Calculated properties

With HSE06, we obtain for CdB2GeO6 in R-3 a cell volume (hexagonal axes, Z = 3) of 291.6 Å³ and a volume per atom of 9.719 Å³.